First-principles data

intermetallic Au$_{3}$Ga$_{2}$ (Pnma, #62) | DFT-r2SCAN | energy above hull: 0.0 meV/atom | cohesive energy: 3.38 eV/atom | states at Fermi level: 0.25 per eV per atom | unenhanced Sommerfeld coefficient: 2.90 mJ/(mol K²) | density: 13.44 g/cm³ | formation energy with spin-orbit coupling: -0.201 eV/atom
intermetallic Ca$_{3}$MgPd$_{3}$ (Cmcm, #63) | DFT-r2SCAN | energy above hull: 0.0 meV/atom | cohesive energy: 3.56 eV/atom | states at Fermi level: 0.36 per eV per atom | unenhanced Sommerfeld coefficient: 6.02 mJ/(mol K²) | density: 4.79 g/cm³
CoRh6Ga5 (Immm) | DFT-r2SCAN | energy above hull: 0.0 meV/atom | cohesive energy: 4.94 eV/atom | states at Fermi level: 0.18 per eV per atom | unenhanced Sommerfeld coefficient: 5.3 mJ/(mol K²) | density: 10.59 g/cm³
Ca$_{2}$GaGeAs (P2$_{1}$/m, #11) | r2SCAN+rVV10 | energy above hull: 110 meV/atom | cohesive energy: 3.74 eV/atom | states at Fermi level: 0.02 per eV per atom | unenhanced Sommerfeld coefficient: 0.25 mJ/(mol K²) | density: 3.87 g/cm³
Mn2Co2NiIrAl2 (P-4m2) | DFT-r2SCAN | energy above hull: 17 meV/atom | cohesive energy: 4.90 eV/atom | states at Fermi level: 0.28 per eV per atom | unenhanced Sommerfeld coefficient: 5.28 mJ/(mol K²) | density: 9.02 g/cm³ | formation energy with spin-orbit coupling: -0.536 eV/atom
Sr3Ga2 (I4/mmm) | r2SCAN+rVV10 | energy above hull: 68 meV/atom | cohesive energy: 2.73 eV/atom | states at Fermi level: 0.39 per eV per atom | unenhanced Sommerfeld coefficient: 4.55 mJ/(mol K²) | density: 3.97 g/cm³
Ni3Pd3Ge2Si (P-62m) | DFT-r2SCAN | energy above hull: 22 meV/atom | cohesive energy: 4.78 eV/atom | states at Fermi level: 0.26 per eV per atom | unenhanced Sommerfeld coefficient: 5.49 mJ/(mol K²) | density: 9.45 g/cm³
calcium yttrium cobalt silicide (CaYCo$_{2}$Si$_{4}$) (Amm2, #38) | DFT-r2SCAN | energy above hull: 50 meV/atom | cohesive energy: 4.90 eV/atom | states at Fermi level: 0.51 per eV per atom | unenhanced Sommerfeld coefficient: 9.60 mJ/(mol K²) | density: 4.56 g/cm³
intermetallic RuIrGa$_{2}$ (Fm-3m, #225) | DFT-r2SCAN | energy above hull: 0.0 meV/atom | cohesive energy: 5.24 eV/atom | states at Fermi level: 0.24 per eV per atom | unenhanced Sommerfeld coefficient: 2.28 mJ/(mol K²) | density: 13.22 g/cm³ | formation energy with spin-orbit coupling: -0.447 eV/atom
Ti3GaC2 (P63/mmc) | DFT-r2SCAN | energy above hull: 0.0 meV/atom | cohesive energy: 6.28 eV/atom | states at Fermi level: 0.28 per eV per atom | unenhanced Sommerfeld coefficient: 3.96 mJ/(mol K²) | density: 5.26 g/cm³
hafnium copper germanide (Hf$_{3}$Cu$_{2}$Ge$_{3}$) (Cmcm, #63) | DFT-r2SCAN | energy above hull: 27 meV/atom | cohesive energy: 5.37 eV/atom | states at Fermi level: 0.43 per eV per atom | unenhanced Sommerfeld coefficient: 8.16 mJ/(mol K²) | density: 11.18 g/cm³ | formation energy with spin-orbit coupling: -0.556 eV/atom
intermetallic MoRh$_{4}$Pt$_{2}$ (P1, #1) | DFT-r2SCAN | energy above hull: 33 meV/atom | cohesive energy: 5.73 eV/atom | states at Fermi level: 0.84 per eV per atom | unenhanced Sommerfeld coefficient: 13.86 mJ/(mol K²) | density: 14.83 g/cm³ | formation energy with spin-orbit coupling: -0.190 eV/atom
Yb$_{2}$OS$_{2}$ (P2$_{1}$/c, #14) | DFT-r2SCAN | energy above hull: 55 meV/atom | cohesive energy: 5.09 eV/atom | states at Fermi level: 0.37 per eV per atom | unenhanced Sommerfeld coefficient: 4.35 mJ/(mol K²) | density: 7.61 g/cm³ | formation energy with spin-orbit coupling: -2.569 eV/atom
calcium bismuth antimonide (Ca$_{2}$BiSb) (R3m, #160) | r2SCAN+rVV10 | energy above hull: 82 meV/atom | cohesive energy: 3.39 eV/atom | states at Fermi level: 0.09 per eV per atom | unenhanced Sommerfeld coefficient: 0.84 mJ/(mol K²) | density: 5.10 g/cm³ | formation energy with spin-orbit coupling: -0.944 eV/atom
intermetallic Sr$_{2}$Pt$_{2}$Zn (Immm, #71) | DFT-r2SCAN | energy above hull: 0.0 meV/atom | cohesive energy: 4.12 eV/atom | states at Fermi level: 0.43 per eV per atom | unenhanced Sommerfeld coefficient: 5.10 mJ/(mol K²) | density: 8.95 g/cm³ | formation energy with spin-orbit coupling: -0.805 eV/atom
vanadium chromium germanide (V$_{2}$CrGe) (P4$_{2}$/mmc, #131) | DFT-r2SCAN | energy above hull: 19 meV/atom | cohesive energy: 4.47 eV/atom | states at Fermi level: 0.53 per eV per atom | unenhanced Sommerfeld coefficient: 4.96 mJ/(mol K²) | density: 7.26 g/cm³
intermetallic Nb$_{2}$MoMn (Pmma, #51) | DFT-r2SCAN | energy above hull: 67 meV/atom | cohesive energy: 5.45 eV/atom | states at Fermi level: 0.58 per eV per atom | unenhanced Sommerfeld coefficient: 5.48 mJ/(mol K²) | density: 8.71 g/cm³
intermetallic Ca$_{6}$Pd$_{5}$In (Immm, #71) | DFT-r2SCAN | energy above hull: 77 meV/atom | cohesive energy: 3.56 eV/atom | states at Fermi level: 0.48 per eV per atom | unenhanced Sommerfeld coefficient: 13.6 mJ/(mol K²) | density: 5.43 g/cm³
intermetallic Hf$_{5}$In (P-62m, #189) | DFT-r2SCAN | energy above hull: 35 meV/atom | cohesive energy: 5.79 eV/atom | states at Fermi level: 0.59 per eV per atom | unenhanced Sommerfeld coefficient: 8.28 mJ/(mol K²) | density: 12.64 g/cm³ | formation energy with spin-orbit coupling: -0.089 eV/atom
Sc$_{12}$C$_{5}$O (C2/m, #12) | DFT-r2SCAN | energy above hull: 14 meV/atom | cohesive energy: 5.81 eV/atom | states at Fermi level: 0.46 per eV per atom | unenhanced Sommerfeld coefficient: 19.4 mJ/(mol K²) | density: 3.27 g/cm³
barium bismuth telluride (Ba$_{2}$BiTe) (Cmcm, #63) | r2SCAN+rVV10 | energy above hull: 89 meV/atom | cohesive energy: 3.90 eV/atom | states at Fermi level: 0.10 per eV per atom | unenhanced Sommerfeld coefficient: 0.96 mJ/(mol K²) | density: 5.94 g/cm³ | formation energy with spin-orbit coupling: -1.536 eV/atom
intermetallic Ni$_{4}$PtAl (C2/m, #12) | DFT-r2SCAN | energy above hull: 65 meV/atom | cohesive energy: 4.98 eV/atom | states at Fermi level: 0.90 per eV per atom | unenhanced Sommerfeld coefficient: 12.66 mJ/(mol K²) | density: 10.74 g/cm³ | formation energy with spin-orbit coupling: -0.327 eV/atom
intermetallic Sr$_{2}$Pd$_{2}$Pb (C2/c, #15) | DFT-r2SCAN | energy above hull: 18 meV/atom | cohesive energy: 3.60 eV/atom | states at Fermi level: 0.63 per eV per atom | unenhanced Sommerfeld coefficient: 7.35 mJ/(mol K²) | density: 7.53 g/cm³ | formation energy with spin-orbit coupling: -0.685 eV/atom
intermetallic Zr$_{8}$ZnSn$_{2}$ (C2/m, #12) | DFT-r2SCAN | energy above hull: 108 meV/atom | cohesive energy: 5.13 eV/atom | states at Fermi level: 1.12 per eV per atom | unenhanced Sommerfeld coefficient: 29.1 mJ/(mol K²) | density: 7.08 g/cm³ | formation energy with spin-orbit coupling: -0.263 eV/atom